Simulation summary

At the r²SCAN level, Ca2Os2Ge2C [C2/m] shows an energy above the ground-state hull of 0.0 meV per atom, a cohesive energy Ec of 5.59 eV/atom, a total density of states (TDOS) at EF of 0.33 per eV per atom, a bare Sommerfeld coefficient of 5.46 mJ/(mol K²), a mass density of 8.07 g/cm³ and a formation energy with SOC of -0.469 eV/atom.
At the r2SCAN, harmonic, at constant volume level, HfZr3Pd2 [P4mm] shows a harmonic heat capacity CV at 298 K (r2SCAN) of 144.6 J/(mol K).
At the r²SCAN level, Th2Fe2Si2C [C2/m] shows an energy above the ground-state hull of 0.0 meV per atom, a cohesive energy Ec of 5.99 eV/atom, a total density of states (TDOS) at EF of 0.54 per eV per atom, a bare Sommerfeld coefficient of 8.82 mJ/(mol K²), a mass density of 8.85 g/cm³ and a formation energy with SOC of -0.545 eV/atom.
At the PBEsol+DMFT level, Co6BSn2 [Fm-3m] shows an electronic specific heat coefficient of 39.258 mJ/(mol K²).
At the r²SCAN level, Zr2InN [R-3m] shows a minimum optical phonon frequency ω_min at the Γ point (imaginary modes negative) of 89.27 1/cm, an isotropically averaged linear thermal expansion coefficient (TEC) at 300 K of 8.528 ×10⁻⁶ K⁻¹, a mode-averaged Grüneisen parameter at T = 300 K of 1.694, a heat capacity Cp at 300 K of 90.12 J/(mol K) and an entropy at 298.15 K of 113.68 J/(mol K).
At the r²SCAN level, Sc2CuAg [Fm-3m] shows an energy above the ground-state hull of 25 meV per atom, a cohesive energy Ec of 3.95 eV/atom, a total density of states (TDOS) at EF of 0.64 per eV per atom, a bare Sommerfeld coefficient of 6.00 mJ/(mol K²) and a mass density of 5.86 g/cm³.
According to r²SCAN, Ti3SnB [Pm-3m] has an energy above the ground-state hull of 60 meV per atom, a cohesive energy Ec of 5.23 eV/atom, a total density of states (TDOS) at EF of 0.64 per eV per atom, a bare Sommerfeld coefficient of 7.50 mJ/(mol K²), a mass density of 5.69 g/cm³ and a formation energy with SOC of -0.530 eV/atom.
According to r²SCAN, double perovskite Sr2CuWO6 has a vibrational entropy at 50 K of 19 J/(mol K), a vibrational entropy at 100 K of 68 J/(mol K), a vibrational entropy at 200 K of 161 J/(mol K), a vibrational entropy at 298 K of 235 J/(mol K), a vibrational entropy at 600 K of 389 J/(mol K) and a vibrational entropy at 1000 K of 511 J/(mol K).
According to PBEsol+DMFT, the (100) surface of Zr2TiSi2 [P4/mbm] (6.8 Å film) has an electronic specific heat coefficient of 22.115 mJ/(mol K²).
At the r²SCAN level, Sr2Pt3AgSi4 [P-4m2] shows an energy above the ground-state hull of 35 meV per atom, a cohesive energy Ec of 5.02 eV/atom, a total density of states (TDOS) at EF of 0.40 per eV per atom, a bare Sommerfeld coefficient of 9.5 mJ/(mol K²), a mass density of 8.71 g/cm³ and a formation energy with SOC of -0.797 eV/atom.
At the r²SCAN level, AgZnIn2 [Amm2] shows an energy above the ground-state hull of 65 meV per atom, a cohesive energy Ec of 2.27 eV/atom, a total density of states (TDOS) at EF of 0.30 per eV per atom, a bare Sommerfeld coefficient of 2.88 mJ/(mol K²) and a mass density of 8.02 g/cm³.
According to PBEsol+DMFT, YRuSn2 [Cmcm] has an electronic specific heat coefficient of 4.356 mJ/(mol K²).
At the GGA-PBEsol level, BaSr2O3 [P-3m1] shows a heat capacity Cp at 300 K of 140.04 J/(mol K), an entropy at 298.15 K of 183.30 J/(mol K), an isotropically averaged refractive index n(λ → ∞) of 2.015 and a linear birefringence (e-ray index minus o-ray index) of -0.002.
At the r2SCAN+rVV10 level, MgCd3Se4 [P-43m] shows a Cv(50 K) of 80.8 J/(mol K), a Cv(100 K) of 140.0 J/(mol K), a Cv(200 K) of 179.2 J/(mol K), a Cv(298 K) of 189.6 J/(mol K), a Cv(600 K) of 196.8 J/(mol K) and a Cv(1000 K) of 198.4 J/(mol K).
At the PBEsol+DMFT level, Au4Ni [I4/mmm] shows an electronic specific heat coefficient of 9.020 mJ/(mol K²).
According to r²SCAN, Gd5Rh3 [P6_3/mcm] has an energy above the ground-state hull of 20 meV per atom, a cohesive energy Ec of 5.19 eV/atom, a total density of states (TDOS) at EF of 0.59 per eV per atom, a bare Sommerfeld coefficient of 11.20 mJ/(mol K²) and a mass density of 9.54 g/cm³.
At the PET-OMAD-S (machine-learned potential) level, CaMg2NBi [P4/mmm] shows an isotropically averaged linear thermal expansion coefficient (TEC) at 300 K of 16.50 ×10⁻⁶ K⁻¹, a mode-averaged Grüneisen parameter at T = 300 K of 1.774, a heat capacity Cp at 300 K of 114.70 J/(mol K) and an entropy at 298.15 K of 146.85 J/(mol K).
At the r²SCAN level, BaCoOS [Cmcm] shows a Cv(50 K) of 25.6 J/(mol K), a Cv(100 K) of 55.6 J/(mol K), a Cv(200 K) of 81.2 J/(mol K), a Cv(298 K) of 90.0 J/(mol K), a Cv(600 K) of 96.8 J/(mol K) and a Cv(1000 K) of 98.8 J/(mol K).
At the r2SCAN+rVV10 level, In2TaNb2S6 [R32] shows an energy above the ground-state hull of 16 meV per atom, a cohesive energy Ec of 5.25 eV/atom, a total density of states (TDOS) at EF of 0.26 per eV per atom, a bare Sommerfeld coefficient of 6.7 mJ/(mol K²), a mass density of 5.52 g/cm³ and a formation energy with SOC of -1.099 eV/atom.
At the PBEsol+DMFT level, Co2NiCu2 [C2/m] (under uniaxial strain of -2% in the [010] direction) shows an electronic specific heat coefficient of 79.05 mJ/(mol K²).
According to PBEsol+DMFT, HfTiZr2O2 [Pm] (Pm order with 46% unlike pairs) has an electronic specific heat coefficient of 4.608 mJ/(mol K²).
According to r²SCAN, ScIrAs [P-62m] has an energy above the ground-state hull of 25 meV per atom, a cohesive energy Ec of 5.74 eV/atom, a total density of states (TDOS) at EF of 0.53 per eV per atom, a bare Sommerfeld coefficient of 3.75 mJ/(mol K²), a mass density of 10.53 g/cm³ and a formation energy with SOC of -1.057 eV/atom.
According to r2SCAN+U, In2AlVO6 [R3] has a Cv(50 K) of 21 J/(mol K), a Cv(100 K) of 64 J/(mol K), a Cv(200 K) of 144 J/(mol K), a Cv(298 K) of 187 J/(mol K), a Cv(600 K) of 231 J/(mol K) and a Cv(1000 K) of 242 J/(mol K).
At the r²SCAN level, Ca3Au8Sn3 [C2/m] shows an energy above the ground-state hull of 13 meV per atom, a cohesive energy Ec of 3.66 eV/atom, a total density of states (TDOS) at EF of 0.37 per eV per atom, a bare Sommerfeld coefficient of 12.2 mJ/(mol K²), a mass density of 11.01 g/cm³ and a formation energy with SOC of -0.560 eV/atom.
At the r2SCAN+U level, Sr2Mn2SnO8 [C2/m] shows a Cv(50 K) of 31 J/(mol K), a Cv(100 K) of 92 J/(mol K), a Cv(200 K) of 192 J/(mol K), a Cv(298 K) of 247 J/(mol K), a Cv(600 K) of 300 J/(mol K) and a Cv(1000 K) of 316 J/(mol K).
According to PBEsol+DMFT, RuCo3Cu [R3m] has an electronic specific heat coefficient of 39.700 mJ/(mol K²).
According to r²SCAN, VCrFeAl [F-43m] has an energy above the ground-state hull of 58 meV per atom, a cohesive energy Ec of 4.27 eV/atom, a total density of states (TDOS) at EF of 0.75 per eV per atom, a bare Sommerfeld coefficient of 7.04 mJ/(mol K²) and a mass density of 6.20 g/cm³.
According to r²SCAN, CaAsP2 [P-1] has a Cv(50 K) of 21.6 J/(mol K), a Cv(100 K) of 51.2 J/(mol K), a Cv(200 K) of 79.6 J/(mol K), a Cv(298 K) of 89.2 J/(mol K), a Cv(600 K) of 96.8 J/(mol K) and a Cv(1000 K) of 98.8 J/(mol K).
According to PBEsol+DMFT, Ti3SnO [Cmcm] has an electronic specific heat coefficient of 11.525 mJ/(mol K²).
At the PBEsol+DMFT level, TlFeSe2 [C2/m] (under uniaxial strain of -2% in the [010] direction) (remark: not the ground state) shows an electronic specific heat coefficient of 9.904 mJ/(mol K²).
According to PBEsol+DMFT, Zr4RuCu [Cmmm] has an electronic specific heat coefficient of 8.622 mJ/(mol K²).
According to r²SCAN, Ti4Fe7Ge6 [Im-3m] has an energy above the ground-state hull of 103 meV per atom, a cohesive energy Ec of 4.67 eV/atom, a total density of states (TDOS) at EF of 0.53 per eV per atom, a bare Sommerfeld coefficient of 21.1 mJ/(mol K²) and a mass density of 7.25 g/cm³.